formula & symmetry & theory & result \\
\hline
Ti$_{5}$Co$_{6}$Pd & Cmmm & DFT (r2SCAN) & free-carrier plasma frequency 2.35 eV; Fermi velocity v$_{F}$ (rms) 2.35 ×10⁵ m/s; resistivity–mean free path product (ρλ) 22.1 ×10⁻¹⁶ Ω m²; lowest free-carrier plasma energy 1.83 eV; maximum plasma energy ħω_p 2.75 eV; ρ$_{0λ}$ along the best axis 16.4 ×10⁻¹⁶ Ω m² \\
V$_{3}$Ni & Pm-3n & DFT (r2SCAN) & free-carrier plasma frequency 2.52 eV; Fermi velocity v$_{F}$ (rms) 1.81 ×10⁵ m/s; resistivity–mean free path product (ρλ) 17.0 ×10⁻¹⁶ Ω m² \\
Rh$_{3}$CuAl$_{4}$ & Pmmm & DFT (r2SCAN) & free-carrier plasma frequency 4.79 eV; Fermi velocity v$_{F}$ (rms) 5.52 ×10⁵ m/s; resistivity–mean free path product (ρλ) 13.5 ×10⁻¹⁶ Ω m²; lowest free-carrier plasma energy 4.18 eV; maximum plasma energy ħω_p 5.28 eV; ρ$_{0λ}$ along the best axis 10.7 ×10⁻¹⁶ Ω m² \\
BaAuInGa$_{2}$ & Imm2 & DFT (r2SCAN) & free-carrier plasma frequency 5.23 eV; Fermi velocity v$_{F}$ (rms) 8.02 ×10⁵ m/s; resistivity–mean free path product (ρλ) 14.9 ×10⁻¹⁶ Ω m²; lowest free-carrier plasma energy 4.54 eV; maximum plasma energy ħω_p 5.55 eV; ρ$_{0λ}$ along the best axis 12.7 ×10⁻¹⁶ Ω m² \\